Sn3CrBr2Cl6 (C2/m) was studied in r²SCAN+U+rVV10, where its volume of the unit cell (Z = 2) equals 695.3 Å³. Within optB86b-vdW, CdNiYSi2 (I-4m2) is found to have a cell volume of 171.9 Å³ and a number of atoms in the cell of 10.